DFT results

Q: What does PET-OMat-S (machine-learned potential) give for Ta4SiCN2 (space group Pmm2)?
A: The formation energy is -0.4 eV per atom.

Q: What does r²SCAN give for the rubidium potassium mercury telluride RbKHgTe (space group F-43m)?
A: The formation energy is -0.9 eV per atom.

Q: What does r²SCAN give for Sr6GeAsN2 (space group Pmn21)?
A: The formation energy is -0.9 eV per atom.

Q: What does r²SCAN give for the calcium lanthanum palladium antimonide CaLaPd5Sb2 (space group P4/mmm)?
A: The formation energy is -0.8 eV per atom.